Calculated properties

Po3Bi2, two-dimensional structure, bilayer, parallel stacking, Po above subsurface Po / rev-vdW-DF2 / binding energy per unit area between the two layers: 0.404 J/m2
amorphous zirconium hafnium aluminum oxide (Zr0.83Hf0.1Al0.07O1.965) / r2SCAN+rVV10 (remark: a learned potential made the glass) / 300 K min. thermal conductivity (Cahill-Pohl): 1.1 W/(m·K) / κ_min (Cahill-Pohl, high-T limit): 1.2 W/(m·K) / longitudinal sound velocity: 5.94 km s⁻¹ / S-wave velocity: 2.95 km s⁻¹
Ni2Tl2O7 [Fd-3m, cubic], temperature: 900, doping: 19 / r2SCAN+U / complexity factor at 900 K under 10¹⁹ cm⁻³ electron doping: 1.7 / n-type PF_best/PF_worst at 900 K and the optimal doping for the best axis: 1.0 / N_v*K* (p-type, 10¹⁹ cm⁻³, 900 K): 1.1 / p-type power factor anisotropy at 900 K (best-axis peak over worst-axis value at the same doping): 1.0
InAuPdLa [R3m, rhombohedral] / r2SCAN meta-GGA / electric field gradient V_zz at La: -5.40 ×10²¹ V/m² / EFG asymmetry (La): 0.00 / La quadrupolar coupling constant C_Q (absolute value): 26.9 MHz / highest pure quadrupole resonance frequency of lanthanum: 5.77 MHz / electric field gradient V_zz at Pd: 12.3 ×10²¹ V/m² / EFG asymmetry (Pd): 0.00
Ag2TeS [Cm, monoclinic] / r2SCAN+rVV10 / CB effective mass m_e* at 8° from the a* direction: 0.065 m_0 / effective electron mass at 8° to the c direction: 0.48 m_0 / conduction-band effective mass along b: 0.66 m_0
SnLa12Si6 [Im-3, cubic] / r2SCAN meta-GGA / bare Drude plasma energy: 1.11 eV / energy of the lowest plasmon mode: 12.46 eV / localized surface plasmon resonance quality factor −ε_1/ε_2 at 633 nm: 0.04 / total solar absorptance of an opaque surface: 45 % / T_vis of a 10 nm film: 24 % / average imaginary part of the interband relative permittivity (800–2500 nm): 34
IrScLaO6 [P-31c, trigonal] / r2SCAN meta-GGA / volume per atom: 13.9 Å3/atom
Hg2Ge2AsP3 [C2, monoclinic] / r2SCAN meta-GGA / formation energy relative to the convex hull: 22 meV per atom / E_coh per atom: 2.72 eV atom⁻¹ / mass per unit volume: 6.42 g/cm³ / DFT+SOC formation energy: -0.024 eV atom⁻¹
IrS2 [Pnma, orthorhombic], As_S center, on the 4c site with fractional coordinates (0.26, 0.25, 0.68) / DD-RSH-CAM / acceptor ionization energy (1-/0): 0.05 eV / (1-/0) charge transition level below the CBM: 0.92 eV
Pt2VS4Te2 [C2/m, monoclinic], two-dimensional structure, 1 monolayer / HISS (remark: doubtful) / magnetization M: 0.14 μB per atom
Sn6AuPt3 [R-3m, rhombohedral] / r2SCAN meta-GGA / absorptive part of the interband relative permittivity at 0.5 eV: 45 / absorptive part of the interband relative permittivity at 0.75 eV: 51 / absorptive part of the interband relative permittivity at 1 eV: 44 / absorptive part of the interband relative permittivity at 1.25 eV: 37 / absorptive part of the interband relative permittivity at 1.5 eV: 30 / absorptive part of the interband relative permittivity at 2 eV: 23
AlPt3Ti [C2/c, monoclinic] / r2SCAN meta-GGA / Pt–Al nearest-neighbor distance: 2.59 Å / Ti–Pt nearest-neighbor distance: 2.61 Å
BeSiAsP [Cc, monoclinic] / the RPA on formation and cohesion (on r2SCAN's orbitals) (remark: from grey As) / RPA energy of formation ΔE_f: -0.40 eV atom⁻¹
RhTa [P4/mmm, tetragonal] / r2SCAN meta-GGA / single-crystal elastic constant C13: 188.7 GPa / single-crystal elastic constant C33: 417.6 GPa / single-crystal elastic constant C44: 112.9 GPa / polycrystalline Poisson's ratio ν (Hill average): 0.349 / polycrystalline longitudinal sound velocity: 4.976 km s⁻¹ / isotropic aggregate V_S: 2.397 km s⁻¹
Te2SO7 [Pmn21, orthorhombic] / r2SCAN+rVV10 / calculated lowest direct bandgap including spin-orbit interaction: 3.62 eV
InCu2BSe4 [I-4, tetragonal] / r2SCAN meta-GGA / Froehlich coupling parameter of the electron polaron: 0.180 / electron polaron stabilization energy: 4.8 meV / polaron mass for electrons: 0.12 m_0 / Fröhlich polaron coupling constant for holes: 0.521 / polaron binding energy for holes: 14 meV / m_pol (holes): 1.0 m_0
Ca2CuO2I [R-3m] / r2SCAN shifted to the HSE06 gap + SOC / photon energy at which the direct absorption coefficient reaches 1 μm⁻¹: 3.78 eV / calculated absorption onset relative to the band gap: 0.54 eV / photon energy at which the direct absorption coefficient reaches 10 μm⁻¹: 4.00 eV / direct optical absorption coefficient α at λ = 589 nm: 0.00 per μm / theoretical maximum power conversion efficiency of a 0.5 μm thick solar cell from direct absorption: 0.3 %
zinc-blende CdSe [F-43m], temperature: 300, grain: 20 / r2SCAN meta-GGA / lattice thermal conductivity along the c axis at 300 K (BTE, r2SCAN): 8.21 W/(m·K) [lab value: CdSe (hexagonal, P63mc): thermal conductivity 6.9 W/(m K) (single crystal, along c)]
Li3SeH [Pm-3m] / WC / calculated smallest valence-to-conduction band gap at the same k-point: 3.978 eV
Ru3ScGe [P2/m, monoclinic] / r2SCAN meta-GGA / formation energy from the elements: -0.43 eV atom⁻¹
LiSnNO [Pmmn] / DFT-LDA / calculated smallest valence-to-conduction band gap at the same k-point: 1.127 eV
NiSr2Ba [Pnna, orthorhombic] / r2SCAN meta-GGA / Sr–Ni nearest-neighbor distance: 2.98 Å / Ba–Ni nearest-neighbor distance: 3.01 Å
Sn2ZnHgSb4 [I-4, tetragonal] / Meep, on r2SCAN+rVV10 / contrast of the reticle's dense line/space pattern: 92.8 % / mask-induced best-focus difference between two pitches: 15.1 nm
Zn3BeO4 [I-42m] / r2SCAN meta-GGA / average Zn vibrational frequency ω_av: 189 cm-1 / average Be vibrational frequency ω_av: 625 cm-1 / average O vibrational frequency ω_av: 479 cm-1